Within r2SCAN meta-GGA, MoCoGa in I4mm is found to have a conventional cell volume (Z = 2) of 78.84 Å³. Within HSE06 hybrid DFT, PdTa$_3$ in Pm$\bar{3}$n, No. 223 is found to have a conventional cell volume of 137.7 Å³ and a number of formula units Z of 2. FeMn in Pm-3m was studied in DFT (PBE), where its conventional cell volume equals 22.20 Å³ and its number of formula units Z equals 1. Al$_2$SrB$_2$S$_7$ in R32, No. 155 was studied in MACE-MPA-0 (machine-learned potential), where its conventional cell volume (hexagonal axes) equals 967.7 Å³ and its number of formula units Z equals 3. Within r2SCAN meta-GGA, Pt$_3$W in Pm$\bar{3}$n, No. 223 is found to have a conventional cell volume of 125.1 Å³ and a number of atoms in the cell of 8. Within MACE-MPA-0 (machine-learned potential), Pd4GeSi3 in R3 is found to have a conventional cell volume (hexagonal axes) of 349.6 Å³ and a number of atoms in the cell of 24. InMn$_2$AgTe$_4$ in I$\bar{4}$2m, No. 121 was studied in SevenNet-l3i5 (machine-learned potential), where its conventional cell volume equals 536.8 Å³ and its number of formula units Z equals 2. Ga$_5$SbP$_6$ in P3m1, No. 156 was studied in DFT (PBEsol), where its conventional cell volume (12 atoms) equals 257.4 Å³ and its volume per atom equals 21.45 Å³. Within DFT (PBEsol), hcp Sc in P63/mmc is found to have a conventional cell volume of 47.27 Å³ and a number of atoms in the cell of 2. BiLi$_4$Cs$_2$Sb in Pmm2, No. 25 was studied in r2SCAN+D4, where its conventional cell volume equals 260.3 Å³ and its number of formula units Z equals 1. cubic SrTiO3 in Pm-3m was studied in r2SCAN meta-GGA, where its conventional cell volume (5 atoms) equals 59.60 Å³ and its volume per atom equals 11.92 Å³. Within LAK, GaTi$_3$C$_2$ MAX phase is found to have a conventional cell volume of 153.8 Å³ and a number of formula units Z of 2.